Calculated properties

PbZnTe2 [P-4m2] by SCAN -> unit cell volume (Z = 1) 146.0 Å³
V2O5 [Cmmm] by PBEsol -> unit cell volume (14 atoms) 159.5 Å³
monoclinic CoAuSe2Br4 [C2/c] by r2SCAN+rVV10 -> unit cell volume (32 atoms) 829.4 Å³
FeSb2 [Pnnm] by PBE -> unit cell volume 122.0 Å³, number of formula units Z 2